Simulation summary

Calculations on GaCo4La2Ge3 (P-4m2, #115) with DFT-r2SCAN yield a net magnetic moment of 0.00 μB per formula unit. With r2SCAN+U+rVV10, we obtain for PbMn2Br6 (C2/m) a net moment per formula unit of 0.00 μB. With DFT-r2SCAN, we obtain for NiPt2Pd3Fe2 (Amm2, #38) (remark: another spin order may be lower) a magnetic moment of 8.37 μB per formula unit. Calculations on SnInCuO4 (Imma, #74) with DFT (LDA) yield a net magnetic moment of 0.24 μB/formula unit.